Simulation summary

DFT-r2SCAN run on Lu2RuS in R-3m finished: crystallographic density Dx = 10.00 g/cm3, energy relative to competing phases = 172 meV per atom, cohesive energy of the solid = 5.58 eV atom⁻¹, D(EF) = 0.64 per eV per atom
r²SCAN+D4 run on TiGeTeSe2 in Pnma finished: crystallographic density Dx = 5.25 g/cm3
r²SCAN+D4 run on GaNH2 in P3m1 finished: crystallographic density Dx = 3.40 g/cm3, energy relative to competing phases = 44 meV per atom
r²SCAN+rVV10 run on CsFeCu3As2 in P-3m1 finished: crystallographic density Dx = 6.54 g/cm3, energy relative to competing phases = 38 meV per atom, cohesive energy of the solid = 3.67 eV atom⁻¹, D(EF) = 0.29 per eV per atom
DFT-r2SCAN run on LiHg2Cd in Cmcm finished: crystallographic density Dx = 10.63 g/cm3, energy relative to competing phases = -11 meV per atom, D(EF) = 0.27 per eV per atom
DFT-r2SCAN run on LaTa8N in I4mm finished: crystallographic density Dx = 13.96 g/cm3, energy relative to competing phases = 169 meV per atom, cohesive energy of the solid = 7.38 eV atom⁻¹, D(EF) = 0.96 per eV per atom
r²SCAN+rVV10 run on BiSbS2I2 in Pmc21 finished: crystallographic density Dx = 5.89 g/cm3, energy relative to competing phases = 2 meV per atom, cohesive energy of the solid = 2.84 eV atom⁻¹
r²SCAN+rVV10 run on Bi2InS4Cl in C2/m finished: crystallographic density Dx = 6.23 g/cm3, energy relative to competing phases = -17 meV per atom, cohesive energy of the solid = 3.39 eV atom⁻¹
DFT-r2SCAN run on PdAuAl4 in I41/amd finished: crystallographic density Dx = 6.45 g/cm3, energy relative to competing phases = 15 meV per atom, cohesive energy of the solid = 4.21 eV atom⁻¹, D(EF) = 0.34 per eV per atom
DFT-r2SCAN run on Ba7Ga2Bi6 in R3 finished: crystallographic density Dx = 6.58 g/cm3, energy relative to competing phases = 13 meV per atom, cohesive energy of the solid = 3.26 eV atom⁻¹
DFT-r2SCAN run on TlTaWO6 in Ima2 finished: crystallographic density Dx = 7.82 g/cm3, energy relative to competing phases = -27 meV per atom, cohesive energy of the solid = 6.35 eV atom⁻¹
DFT-PBE run on BaI2 in Pnma finished: crystallographic density Dx = 4.26 g/cm3, cohesive energy of the solid = 3.34 eV atom⁻¹; vs measured: BaI2 (C23, Pnma): density 5.15 g/cm³
r²SCAN+rVV10 run on Cs2Co2Se2Cl in I4/mmm finished: crystallographic density Dx = 5.33 g/cm3, energy relative to competing phases = 50 meV per atom, cohesive energy of the solid = 3.71 eV atom⁻¹, D(EF) = 0.36 per eV per atom
DFT-r2SCAN run on TiNi2Cu in Pmmn finished: crystallographic density Dx = 8.05 g/cm3, energy relative to competing phases = 23 meV per atom, cohesive energy of the solid = 4.80 eV atom⁻¹, D(EF) = 0.51 per eV per atom
r²SCAN+rVV10 run on NaHg2AlBr6 in P1 finished: crystallographic density Dx = 4.90 g/cm3, energy relative to competing phases = 35 meV per atom, cohesive energy of the solid = 2.57 eV atom⁻¹
r²SCAN+rVV10 run on CsKH2 in R-3m finished: crystallographic density Dx = 2.74 g/cm3, energy relative to competing phases = 19 meV per atom, cohesive energy of the solid = 1.88 eV atom⁻¹
r²SCAN+U run on NaMn4O8 in C2/m finished: crystallographic density Dx = 3.76 g/cm3
r²SCAN+U run on LiMnTc2O6 in R3 finished: crystallographic density Dx = 5.62 g/cm3, D(EF) = 0.206 per eV per atom
DFT-PBEsol run on NaCl-type HfC, +1.5% uniaxial strain along [001] finished: crystallographic density Dx = 12.81 g/cm3, average nearest-neighbor distance ⟨dNN⟩ = 2.298 Å, shortest C–X distance (X in the first shell) = 2.298 Å, maximum distance from C to its first-shell neighbors = 2.338 Å, mean lateral strain ε_lat = -0.239 %; vs measured: unstrained HfC (rock salt, Fm-3m): density 12.67 g/cm³ (theoretical density)
DFT-r2SCAN run on CoTh2N3 in Immm finished: crystallographic density Dx = 11.10 g/cm3, energy relative to competing phases = -1 meV per atom, cohesive energy of the solid = 6.60 eV atom⁻¹, D(EF) = 0.20 per eV per atom
DFT-r2SCAN run on YCr2Si2C in P4/mmm finished: crystallographic density Dx = 5.20 g/cm3, energy relative to competing phases = 21 meV per atom, cohesive energy of the solid = 5.13 eV atom⁻¹, D(EF) = 0.43 per eV per atom
DFT-PBEsol run on γ-TiAl in P4/mmm, 1 + 1 superlattice finished: crystallographic density Dx = 3.940 g/cm3, average nearest-neighbor distance ⟨dNN⟩ = 2.798 Å, cell length a = 2.798 Å, unit cell dimension c = 4.030 Å, average bond length from Al to its 12 closest atoms = 2.815 Å, average bond length from Ti to its 12 closest atoms = 2.815 Å; vs measured: TiAl (tetragonal P4/mmm): a = 2.826, c = 4.074 Å (phase in multiphase Dy-doped Ti-Al alloy, XRD Rietveld refinement); TiAl (γ, L1_0, P4/mmm): density 3.837 g/cm³
DFT-PBE run on Na3ScBr6 in P-31c finished: crystallographic density Dx = 3.14 g/cm3, energy relative to competing phases = 1 meV per atom, cohesive energy of the solid = 3.21 eV atom⁻¹
DFT-r2SCAN run on Ni5CuGa2 in R-3m finished: crystallographic density Dx = 9.20 g/cm3, energy relative to competing phases = 34 meV per atom, cohesive energy of the solid = 4.34 eV atom⁻¹, D(EF) = 0.66 per eV per atom